melt-quenched amorphous Sb–Te (28 at.% Sb and 72 at.% Te)
functional: r²SCAN+rVV10
remark: a learned potential made the glass
cv (harmonic, 500 K): 0.196 kJ/(kg K)
cv (harmonic, 600 K): 0.197 kJ/(kg K)

melt-quenched amorphous Si–C–N–O (64 at.% Si, 17 at.% C, 11 at.% N and 8 at.% O, 2.235 g/cm3)
functional: r²SCAN+rVV10
remark: a learned potential made the glass
cv (harmonic, 500 K): 0.930 kJ/(kg K)
cv (harmonic, 600 K): 0.973 kJ/(kg K)

melt-quenched amorphous Ge–Sb–Te–Se (32 at.% Ge, 15 at.% Sb, 25 at.% Te and 28 at.% Se)
functional: r²SCAN+rVV10
remark: a learned potential made the glass
cv (harmonic, 500 K): 0.258 kJ/(kg K)
cv (harmonic, 600 K): 0.259 kJ/(kg K)

melt-quenched amorphous gallium zinc tungsten oxide (Zn/(Ga+Zn+W) = 0.33, W/(Ga+Zn+W) = 0.14)
functional: r²SCAN+rVV10
remark: a learned potential made the glass
cv (harmonic, 500 K): 0.517 kJ/(kg K)
cv (harmonic, 600 K): 0.535 kJ/(kg K)

melt-quenched amorphous SiN (atomic ratio Si:N = 56:44, 2.637 g/cm3)
functional: r²SCAN+rVV10
remark: a learned potential made the glass
cv (harmonic, 100 K): 0.195 kJ/(kg K)
cv (harmonic, 150 K): 0.356 kJ/(kg K)
cv (harmonic, 200 K): 0.496 kJ/(kg K)
cv (harmonic, 250 K): 0.613 kJ/(kg K)
cv (harmonic, 300 K): 0.707 kJ/(kg K)
cv (harmonic, 400 K): 0.842 kJ/(kg K)

melt-quenched amorphous Ge–Te–Se (33 at.% Ge, 39 at.% Te and 28 at.% Se)
functional: r²SCAN+rVV10
remark: a learned potential made the glass
cv (harmonic, 100 K): 0.193 kJ/(kg K)
cv (harmonic, 150 K): 0.223 kJ/(kg K)
cv (harmonic, 200 K): 0.238 kJ/(kg K)
cv (harmonic, 250 K): 0.245 kJ/(kg K)
cv (harmonic, 300 K): 0.250 kJ/(kg K)
cv (harmonic, 400 K): 0.254 kJ/(kg K)

melt-quenched amorphous silicon aluminum zinc oxide (Al/(Si+Al+Zn) = 0.11, Zn/(Si+Al+Zn) = 0.1)
functional: r²SCAN+rVV10
remark: a learned potential made the glass; the cells have voids
cv (harmonic, 500 K): 0.920 kJ/(kg K)
cv (harmonic, 600 K): 0.979 kJ/(kg K)

melt-quenched amorphous zinc gallium tin oxide (Ga/(Zn+Ga+Sn) = 0.3, Sn/(Zn+Ga+Sn) = 0.3)
functional: r²SCAN+rVV10
remark: a learned potential made the glass
cv (harmonic, 500 K): 0.518 kJ/(kg K)
cv (harmonic, 600 K): 0.535 kJ/(kg K)

melt-quenched amorphous C:H (6 at.% H, 3.468 g/cm3)
functional: r²SCAN+rVV10
remark: a learned potential made the glass; the glass is under strong stress
cv (harmonic, 100 K): 0.0318 kJ/(kg K)
cv (harmonic, 150 K): 0.110 kJ/(kg K)
cv (harmonic, 200 K): 0.234 kJ/(kg K)
cv (harmonic, 250 K): 0.388 kJ/(kg K)
cv (harmonic, 300 K): 0.555 kJ/(kg K)
cv (harmonic, 400 K): 0.881 kJ/(kg K)

melt-quenched amorphous carbon (2.3 g/cm3)
functional: r²SCAN+rVV10
remark: a learned potential made the glass
cv (harmonic, 100 K): 0.128 kJ/(kg K)
cv (harmonic, 150 K): 0.273 kJ/(kg K)
cv (harmonic, 200 K): 0.438 kJ/(kg K)
cv (harmonic, 250 K): 0.605 kJ/(kg K)
cv (harmonic, 300 K): 0.765 kJ/(kg K)
cv (harmonic, 400 K): 1.05 kJ/(kg K)

melt-quenched amorphous SiC (atomic ratio Si:C = 55:45, 2.680 g/cm3)
functional: r²SCAN+rVV10
remark: a learned potential made the glass
cv (harmonic, 500 K): 0.990 kJ/(kg K)
cv (harmonic, 600 K): 1.05 kJ/(kg K)

an amorphous solid of 10.0% Ga, 30.0% Ge, 60.0% Se by atoms
functional: r²SCAN+rVV10
remark: a learned potential made the glass
cv (harmonic, 500 K): 0.321 kJ/(kg K)
cv (harmonic, 600 K): 0.323 kJ/(kg K)

amorphous In57Ge22Sn13Si8 oxide
functional: r²SCAN+rVV10
remark: a learned potential made the glass
cv (harmonic, 500 K): 0.473 kJ/(kg K)
cv (harmonic, 600 K): 0.490 kJ/(kg K)

melt-quenched amorphous SiAlCaON (24.7 at.% Si, 10.4 at.% Al, 3.5 at.% Ca, 47.3 at.% O and 14.1 at.% N)
functional: r²SCAN+rVV10
remark: a learned potential made the glass
cv (harmonic, 500 K): 0.963 kJ/(kg K)
cv (harmonic, 600 K): 1.02 kJ/(kg K)

amorphous Ga38Sn33In29 oxide
functional: r²SCAN+rVV10
remark: a learned potential made the glass
cv (harmonic, 500 K): 0.473 kJ/(kg K)
cv (harmonic, 600 K): 0.488 kJ/(kg K)

melt-quenched amorphous As–Te–Se (28 at.% As, 65 at.% Te and 7 at.% Se)
functional: r²SCAN+rVV10
remark: a learned potential made the glass
cv (harmonic, 500 K): 0.225 kJ/(kg K)
cv (harmonic, 600 K): 0.226 kJ/(kg K)

melt-quenched amorphous niobium titanium oxide (Ti/(Nb+Ti) = 0.5)
functional: r²SCAN+rVV10
remark: a learned potential made the glass
cv (harmonic, 100 K): 0.215 kJ/(kg K)
cv (harmonic, 150 K): 0.337 kJ/(kg K)
cv (harmonic, 200 K): 0.433 kJ/(kg K)
cv (harmonic, 250 K): 0.505 kJ/(kg K)
cv (harmonic, 300 K): 0.559 kJ/(kg K)
cv (harmonic, 400 K): 0.629 kJ/(kg K)

melt-quenched amorphous HfZrON (19.9 at.% Hf, 16.9 at.% Zr, 42.3 at.% O and 20.9 at.% N)
functional: r²SCAN+rVV10
remark: a learned potential made the glass
cv (harmonic, 500 K): 0.367 kJ/(kg K)
cv (harmonic, 600 K): 0.380 kJ/(kg K)

a-W–Pt–P (74 at.% W, 8 at.% Pt and 18 at.% P)
functional: r2SCAN meta-GGA
remark: a learned potential made the glass
cv (harmonic, 100 K): 0.103 kJ/(kg K)
cv (harmonic, 150 K): 0.125 kJ/(kg K)
cv (harmonic, 200 K): 0.137 kJ/(kg K)
cv (harmonic, 250 K): 0.144 kJ/(kg K)
cv (harmonic, 300 K): 0.148 kJ/(kg K)
cv (harmonic, 400 K): 0.152 kJ/(kg K)

melt-quenched amorphous As–Se (35 at.% As and 65 at.% Se)
functional: r²SCAN+rVV10
remark: a learned potential made the glass
cv (harmonic, 100 K): 0.226 kJ/(kg K)
cv (harmonic, 150 K): 0.268 kJ/(kg K)
cv (harmonic, 200 K): 0.289 kJ/(kg K)
cv (harmonic, 250 K): 0.300 kJ/(kg K)
cv (harmonic, 300 K): 0.306 kJ/(kg K)
cv (harmonic, 400 K): 0.312 kJ/(kg K)

amorphous Sn56Si30Al14 oxide
functional: r²SCAN+rVV10
remark: a learned potential made the glass
cv (harmonic, 100 K): 0.178 kJ/(kg K)
cv (harmonic, 150 K): 0.273 kJ/(kg K)
cv (harmonic, 200 K): 0.350 kJ/(kg K)
cv (harmonic, 250 K): 0.412 kJ/(kg K)
cv (harmonic, 300 K): 0.459 kJ/(kg K)
cv (harmonic, 400 K): 0.525 kJ/(kg K)

melt-quenched amorphous tantalum lead titanium germanium oxide (Pb/(Ta+Pb+Ti+Ge) = 0.29, Ti/(Ta+Pb+Ti+Ge) = 0.08, Ge/(Ta+Pb+Ti+Ge) = 0.07)
functional: r²SCAN+rVV10
remark: a learned potential made the glass
cv (harmonic, 500 K): 0.329 kJ/(kg K)
cv (harmonic, 600 K): 0.340 kJ/(kg K)